r2SCAN run on monoclinic BaLu₂S₄ in #10 finished: calculated density = 5.27 g/cm^3, E_hull (compound itself excluded from the hull) = 62 meV per atom, cohesive energy of the solid = 5.59 eV atom⁻¹ [lab value: BaLu2S4 (CaFe2O4 type, Pnma): density 5.99 g/cm³ (X-ray density)]
r²SCAN+rVV10 run on tetragonal tin(IV) fluoride in #139 finished: calculated density = 5.11 g/cm^3, cohesive energy of the solid = 4.08 eV atom⁻¹ [lab value: density 4.78 g/cm³ (292 K), cohesive energy 3.69 eV per atom (heats of formation)]
r²SCAN+rVV10 run on orthorhombic K₂Co₄As₂Cl in #65 finished: calculated density = 4.89 g/cm^3, E_hull (compound itself excluded from the hull) = 105 meV per atom, cohesive energy of the solid = 3.86 eV atom⁻¹, total DOS at the Fermi energy = 0.40 per eV per atom
r2SCAN run on tetragonal ScMg₂Zr₂ in #139 finished: calculated density = 3.94 g/cm^3, cohesive energy of the solid = 3.77 eV atom⁻¹, total DOS at the Fermi energy = 0.80 per eV per atom
r2SCAN run on tetragonal K₂CdGe₂F₁₂ in #82 finished: calculated density = 3.33 g/cm^3, cohesive energy of the solid = 4.00 eV atom⁻¹
r2SCAN run on triclinic Ag₂AlSiO₄ in #1 finished: calculated density = 5.00 g/cm^3, cohesive energy of the solid = 5.28 eV atom⁻¹
r2SCAN run on tetragonal CsRbRe₂O₈ in #82 finished: calculated density = 4.94 g/cm^3, E_hull (compound itself excluded from the hull) = 4 meV per atom, cohesive energy of the solid = 5.32 eV atom⁻¹
r2SCAN run on orthorhombic yttrium manganite in #62 finished: calculated density = 5.64 g/cm^3, cohesive energy of the solid = 6.20 eV atom⁻¹ [lab value: YMnO3 (hexagonal, P63cm): density 5.14 g/cm³ (single crystal)]
r2SCAN run on orthorhombic VNiGe in #62 finished: calculated density = 7.66 g/cm^3, E_hull (compound itself excluded from the hull) = -55 meV per atom, cohesive energy of the solid = 4.80 eV atom⁻¹, total DOS at the Fermi energy = 0.15 per eV per atom
r2SCAN run on hexagonal LaIrBeH₂ in #194 finished: calculated density = 8.58 g/cm^3, E_hull (compound itself excluded from the hull) = 107 meV per atom, cohesive energy of the solid = 4.49 eV atom⁻¹, total DOS at the Fermi energy = 0.40 per eV per atom
r2SCAN run on cubic KScPdSn in #216 finished: calculated density = 6.06 g/cm^3, E_hull (compound itself excluded from the hull) = 476 meV per atom, cohesive energy of the solid = 3.24 eV atom⁻¹
r²SCAN+U run on La2VTcO6 in R-3 finished: calculated density = 6.94 g/cm^3, E_hull (compound itself excluded from the hull) = 36 meV per atom
r²SCAN+U+rVV10 run on AgFe2Cl7 in C2/c finished: calculated density = 3.59 g/cm^3, E_hull (compound itself excluded from the hull) = 47 meV per atom
r²SCAN+rVV10 run on tetragonal Sc₂Pd₂Hg in #99 finished: calculated density = 8.98 g/cm^3, E_hull (compound itself excluded from the hull) = 97 meV per atom, cohesive energy of the solid = 4.33 eV atom⁻¹, total DOS at the Fermi energy = 0.53 per eV per atom
PBEsol run on trigonal BAlP₂ in #156 finished: calculated density = 2.625 g/cm^3, mean nearest-neighbour distance = 2.080 Å, a = 3.488 Å, length of lattice vector c = 5.988 Å, ⟨d⟩ from the B site to its 4 NNs = 2.072 Å
r2SCAN run on tetragonal Zr₂Co₂In in #127, no spin finished: calculated density = 8.20 g/cm^3, cohesive energy of the solid = 4.92 eV atom⁻¹, total DOS at the Fermi energy = 0.81 per eV per atom
PBE run on Th2GeS in P4/nmm finished: calculated density = 9.13 g/cm^3, cohesive energy of the solid = 6.14 eV atom⁻¹, total DOS at the Fermi energy = 0.65 per eV per atom
r2SCAN run on orthorhombic SrPa₂O₆ in #70 finished: calculated density = 8.69 g/cm^3, E_hull (compound itself excluded from the hull) = 5 meV per atom, cohesive energy of the solid = 7.37 eV atom⁻¹
r2SCAN run on monoclinic KBaSrBiO₅ in #9 finished: calculated density = 5.80 g/cm^3, cohesive energy of the solid = 4.33 eV atom⁻¹
r2SCAN run on LiNpN2 in I41/amd finished: calculated density = 8.68 g/cm^3, cohesive energy of the solid = 5.15 eV atom⁻¹, total DOS at the Fermi energy = 0.36 per eV per atom
r²SCAN+rVV10 run on monoclinic CoFeCl₆ in #10 finished: calculated density = 3.15 g/cm^3, E_hull (compound itself excluded from the hull) = 4 meV per atom, cohesive energy of the solid = 3.27 eV atom⁻¹
r2SCAN run on CsCl-type RhIn finished: calculated density = 10.99 g/cm^3, E_hull (compound itself excluded from the hull) = -149 meV per atom, cohesive energy of the solid = 4.44 eV atom⁻¹, total DOS at the Fermi energy = 0.64 per eV per atom
r2SCAN run on Cs2CaLaBr6 in R3m finished: calculated density = 3.92 g/cm^3, E_hull (compound itself excluded from the hull) = 47 meV per atom, cohesive energy of the solid = 3.66 eV atom⁻¹
r2SCAN run on Li2CuSb in F-43m finished: calculated density = 5.30 g/cm^3, E_hull (compound itself excluded from the hull) = 33 meV per atom, cohesive energy of the solid = 2.87 eV atom⁻¹
r2SCAN run on orthorhombic WCoSi in #63 finished: calculated density = 12.54 g/cm^3, E_hull (compound itself excluded from the hull) = -35 meV per atom, total DOS at the Fermi energy = 0.57 per eV per atom
r2SCAN run on rhombohedral potassium metaarsenate in #148 finished: calculated density = 2.79 g/cm^3, E_hull (compound itself excluded from the hull) = 16 meV per atom, cohesive energy of the solid = 4.10 eV atom⁻¹
r²SCAN+rVV10 run on tetragonal Na₂CrMoN₄ in #82 finished: calculated density = 3.71 g/cm^3, E_hull (compound itself excluded from the hull) = 74 meV per atom, cohesive energy of the solid = 4.45 eV atom⁻¹
PBEsol run on rock-salt strontium sulfide in #225, +1.5% biaxial strain in the (001) plane finished: calculated density = 3.646 g/cm^3, mean nearest-neighbour distance = 2.971 Å, shortest center-to-vertex distance in the Sr coordination polyhedron = 2.971 Å, distance from Sr to its farthest first-shell neighbor = 3.029 Å, lattice strain Δd/d0 of the (001) planes = -0.443 % [lab value: unstrained SrS (cubic, Fm-3m): density 3.7 g/cm³ (288 K)]
r²SCAN+rVV10 run on Rb2O in I4/m finished: calculated density = 2.93 g/cm^3, E_hull (compound itself excluded from the hull) = 88 meV per atom, cohesive energy of the solid = 2.54 eV atom⁻¹, total DOS at the Fermi energy = 0.16 per eV per atom [lab value: Rb2O (Fm-3m): cohesive energy 177.8 kcal/mol, or 2.57 eV per atom; Rb2O (cubic, Fm-3m): density 4 g/cm³ (298 K)]
r²SCAN+rVV10 run on cubic potassium dichloroiodate in #205 finished: calculated density = 3.08 g/cm^3, E_hull (compound itself excluded from the hull) = 24 meV per atom, cohesive energy of the solid = 2.53 eV atom⁻¹
r2SCAN run on tetragonal Ta₂RuPtSn₂ in #115 finished: calculated density = 12.48 g/cm^3, cohesive energy of the solid = 6.20 eV atom⁻¹
r²SCAN+rVV10 run on Sr2(HSO4)2(SO4) in P-1 finished: calculated density = 3.37 g/cm^3, E_hull (compound itself excluded from the hull) = 39 meV per atom, cohesive energy of the solid = 4.72 eV atom⁻¹